Computed values

LiO in C2/m, element: O / r2SCAN, harmonic / upper-to-lower edge frequency ratio of the lowest phonon band gap (r2SCAN, 1 if no gap) 1 / zero-point energy (ZPE) calculated with r2SCAN 66.4 meV atom⁻¹ / r2SCAN phonon entropy S_ph(298 K) 2.00 k_B per atom / average vibrational frequency of O (r2SCAN) 302 cm-1 / mean force constant of O (r2SCAN) 98 N/m [experiment: Li2O2 (P63/mmc): standard entropy 13.5 cal/(mol K) (298 K)]
LaIrZn11 in C2/m / r²SCAN / E_hull 32 meV atom⁻¹ / cohesive energy E_c 2.36 eV per atom / Fermi-level density of states 0.29 per eV per atom / unrenormalised electronic heat capacity coefficient 9.0 mJ/(mol K²) / density 8.51 g/cm^3 / ΔE_f with SOC -0.267 eV per atom
CuZnGaSe3 in Cm / r²SCAN / constant-volume heat capacity at 50 K 50.4 J/(mol K) / constant-volume heat capacity at 100 K 99.6 J/(mol K) / constant-volume heat capacity at 200 K 133.2 J/(mol K) / constant-volume heat capacity at 298 K 141.6 J/(mol K) / constant-volume heat capacity at 600 K 147.6 J/(mol K) / constant-volume heat capacity at 1000 K 148.8 J/(mol K)
Ba3GdRe2O9 in P63/mmc / r²SCAN / vibrational entropy at 50 K 45 J/(mol K) / vibrational entropy at 100 K 136 J/(mol K) / vibrational entropy at 200 K 291 J/(mol K) / vibrational entropy at 298 K 410 J/(mol K) / vibrational entropy at 600 K 646 J/(mol K) / vibrational entropy at 1000 K 831 J/(mol K)
Zr3NiGe2Si2 in Pmm2, at 20 GPa / PBEsol+DMFT / linear specific heat coefficient γ 7.080 mJ/(mol K²)
VS3 in Cmcm, on the lattice of NbS3 / PBEsol+DMFT / linear specific heat coefficient γ 16.408 mJ/(mol K²)
SrAu4Cd2 in I4/mmm / r²SCAN / E_hull 0.0 meV atom⁻¹ / cohesive energy E_c 3.03 eV per atom / Fermi-level density of states 0.23 per eV per atom / unrenormalised electronic heat capacity coefficient 3.78 mJ/(mol K²) / density 12.39 g/cm^3 / ΔE_f with SOC -0.504 eV per atom
Ba2CaMg3 in P4/mmm / r²SCAN / E_hull 37 meV atom⁻¹ / cohesive energy E_c 1.93 eV per atom / Fermi-level density of states 0.77 per eV per atom / unrenormalised electronic heat capacity coefficient 10.86 mJ/(mol K²) / density 2.81 g/cm^3
wollastonite-2M (CaSiO3) / r²SCAN / vibrational entropy at 50 K 3.5 J/(mol K) / vibrational entropy at 100 K 17.5 J/(mol K) / vibrational entropy at 200 K 51.5 J/(mol K) / vibrational entropy at 298 K 81.5 J/(mol K) / vibrational entropy at 600 K 150.5 J/(mol K) / vibrational entropy at 1000 K 209.0 J/(mol K) [experiment: CaSiO3 (wollastonite, P-1): standard entropy 81.81 J/(mol K) (298.15 K)]
Pd14PtBi in Amm2 / r²SCAN / E_hull 40 meV atom⁻¹ / cohesive energy E_c 4.13 eV per atom / Fermi-level density of states 1.34 per eV per atom / unrenormalised electronic heat capacity coefficient 50.6 mJ/(mol K²) / density 12.66 g/cm^3 / ΔE_f with SOC -0.027 eV per atom
Ta3Rh in Pm-3n / GGA-PBEsol / lowest q = 0 optical phonon frequency ν_opt (minus sign if imaginary) 88.14 cm-1 / average linear thermal expansion coefficient at 300 K 5.555 10⁻⁶/K / heat-capacity-weighted average of the mode Grüneisen parameters at 300 K 1.673 / molar heat capacity at constant pressure and 300 K 98.12 J/(mol K) / S at 298.15 K 146.16 J/(mol K)
V4ZnInN2 in P-6m2 / PBEsol+DMFT / linear specific heat coefficient γ 19.328 mJ/(mol K²)
Y4Ir7Ge6 in Im-3m / r²SCAN / E_hull 0.0 meV atom⁻¹ / cohesive energy E_c 6.21 eV per atom / Fermi-level density of states 0.30 per eV per atom / unrenormalised electronic heat capacity coefficient 12.2 mJ/(mol K²) / density 12.15 g/cm^3 / ΔE_f with SOC -0.924 eV per atom
MgPtMoO6 in P-1 / PET-MAD, harmonic, at constant volume, on a structure that the potential relaxed and DFT didn't / harmonic phonon heat capacity at 298 K calculated with a machine-learned potential 162.9 J/(mol K)
Pd4BiSb12 in Im-3 / r2SCAN+rVV10 / E_hull 72 meV atom⁻¹ / cohesive energy E_c 3.35 eV per atom / Fermi-level density of states 0.55 per eV per atom / unrenormalised electronic heat capacity coefficient 22.1 mJ/(mol K²) / density 8.13 g/cm^3 / ΔE_f with SOC -0.188 eV per atom
MnGa2 in P4/mmm / r2SCAN, harmonic, at constant volume / constant-volume heat capacity at 298 K (r2SCAN, harmonic approximation) 69.9 J/(mol K)
SrNi2Sb2 in I4/mmm / PBEsol+DMFT / linear specific heat coefficient γ 6.455 mJ/(mol K²)
CaPtGa4 in Cmcm / r²SCAN / E_hull 35 meV atom⁻¹ / cohesive energy E_c 3.80 eV per atom / Fermi-level density of states 0.28 per eV per atom / unrenormalised electronic heat capacity coefficient 3.96 mJ/(mol K²) / density 7.71 g/cm^3 / ΔE_f with SOC -0.610 eV per atom
Mg2Co3Ga in R-3m / PBEsol+DMFT / linear specific heat coefficient γ 95.10 mJ/(mol K²)
Hf5Mn4Cu in P4/mmm, +2.4% uniaxial strain along [110], other dimensions held / PBEsol+DMFT / linear specific heat coefficient γ 45.72 mJ/(mol K²)
Ti2CF2 MXene, two-dimensional crystal, 3 layers / PBEsol+DMFT / linear specific heat coefficient γ 6.280 mJ/(mol K²)
DyAl3 in P63/mmc / r2SCAN, harmonic, at constant volume / constant-volume heat capacity at 298 K (r2SCAN, harmonic approximation) 90.8 J/(mol K)
a-(Nb2O5)0.259(TiO2)0.519(Ta2O5)0.222 / r2SCAN+rVV10 (remark: a learned potential made the glass) / phonon contribution to the entropy at 300 K 2.29 k_B per atom / zero-point vibrational energy 72.8 meV atom⁻¹
Cr3FeCo4 in I4/mmm, -3% biaxial strain in the (001) plane / PBEsol+DMFT / linear specific heat coefficient γ 31.384 mJ/(mol K²)
Sr2Au2Ge3 in Cmcm / r²SCAN / E_hull 66 meV atom⁻¹ / cohesive energy E_c 3.74 eV per atom / Fermi-level density of states 0.28 per eV per atom / unrenormalised electronic heat capacity coefficient 4.69 mJ/(mol K²) / density 8.11 g/cm^3 / ΔE_f with SOC -0.595 eV per atom
Rb2AgCu2Cl6 in C2/m / r2SCAN+U+rVV10 / E_hull 40 meV atom⁻¹ / Fermi-level density of states 0.21 per eV per atom / unrenormalised electronic heat capacity coefficient 5.5 mJ/(mol K²) / density 3.63 g/cm^3
TiCoCu in I4mm / PBEsol+DMFT / linear specific heat coefficient γ 10.626 mJ/(mol K²)
NdNiSn in Pnma / r²SCAN (remark: 4f levels left out) / E_hull 0.0 meV atom⁻¹ / Fermi-level density of states 0.78 per eV per atom / unrenormalised electronic heat capacity coefficient 5.52 mJ/(mol K²) / density 8.21 g/cm^3 / ΔE_f with SOC -0.651 eV per atom
ZnBeTe2 in Pmn21 / r2SCAN+rVV10 / constant-volume heat capacity at 50 K 32.8 J/(mol K) / constant-volume heat capacity at 100 K 58.8 J/(mol K) / constant-volume heat capacity at 200 K 81.2 J/(mol K) / constant-volume heat capacity at 298 K 90.0 J/(mol K) / constant-volume heat capacity at 600 K 97.2 J/(mol K) / constant-volume heat capacity at 1000 K 98.8 J/(mol K)
Ir8Cu in I4/mmm / PBEsol+DMFT / linear specific heat coefficient γ 21.663 mJ/(mol K²)
Sc2NiAs in Amm2, -3% biaxial strain in the (001) plane, other dimensions held / PBEsol+DMFT / linear specific heat coefficient γ 5.336 mJ/(mol K²)
PaPoO in P4/nmm / r2SCAN+rVV10 / E_hull 0.0 meV atom⁻¹ / cohesive energy E_c 6.40 eV per atom / Fermi-level density of states 0.54 per eV per atom / unrenormalised electronic heat capacity coefficient 3.81 mJ/(mol K²) / density 10.79 g/cm^3 / ΔE_f with SOC -2.314 eV per atom